1. Ga2Al4Zn2Fe [Amm2]: MS2 (remark: doubtful: it includes the strain energy of another functional's geometry) mixing enthalpy with respect to P-62m FeZn2Al6 and P-62m FeZn2Ga6 -12.48 meV per atom